According to r2SCAN, Sc₂Si₂Te₃Se₃ (space group No. 1) has a calculated density of 4.36 g/cm3, a formation energy with respect to competing phases of 44 meV/atom and a cohesive energy of 4.18 eV atom⁻¹. According to r2SCAN, Mg₄NiAu₂ (space group No. 166) has a Ni 3d projected DOS at the Fermi level (states/eV per Ni atom) of 0.38 and an Au 5d projected DOS at the Fermi level (states/eV per Au atom) of 0.031. According to HSE06, CuNb₄Te₂Se₆ (space group No. 12) has a largest unsigned sphere-projected magnetic moment among niobium sites of 0.39 μ_B. At the r²SCANh, of the electrons alone, at long wavelengths level, Ca2DyTaO6 (space group P21/c) shows a birefringence Δn of 0.023 and a refractive index of 1.977. According to r²SCAN+rVV10, the (100) Ba₃SnS surface (space group No. 62) has a γ_surf of 0.53 J m-2. At the r²SCAN+U level, hematite (Fe₂O₃) shows an average phonon frequency of the Fe atoms of 249 cm^-1 and an average phonon frequency of the O atoms of 439 cm^-1. At the r2SCAN level, TiMnCoGe (space group No. 216) shows an effective mass of electrons of 2.40 m0. At the r²SCAN+U+rVV10 level, Fr₂MnCl₆ (space group No. 225) shows a nearest-neighbour bond length d(Mn–Cl) of 2.30 Å and a nearest-neighbour bond length d(Fr–Cl) of 3.64 Å. According to PBEsol, CdSe (space group No. 225) (under uniaxial strain of -1.5% in the [001] direction) has a N(E) within ~0.2 eV of EF of 0.295 states/eV per atom, an average band velocity magnitude at EF of 4.279 10⁵ m/s, an energy relative to the unstrained structure of 1.698 meV/atom and a uniaxial tensile stress (negative in compression) of -1.668 GPa. According to r2SCAN, Pd₄Zn₃Si (space group No. 139) has an E_f of -0.54 eV atom⁻¹. According to r²SCAN+rVV10, C₅H₄O₂N₂ (space group No. 11) has a ⟨q_Bader⟩(C) of 0.81 e, a ⟨q_Bader⟩(H) of 0.26 e, a ⟨q_Bader⟩(O) of -1.23 e and a ⟨q_Bader⟩(N) of -1.30 e. At the r²SCAN+rVV10 level, Fm-3m MgO(100) on F-43m SiC(110) shows a work of separation (WoS) of 1.85 J m-2, a minimum atom–atom distance between film and substrate of 1.74 Å and an interface dipole (ID) of -2.40 eV.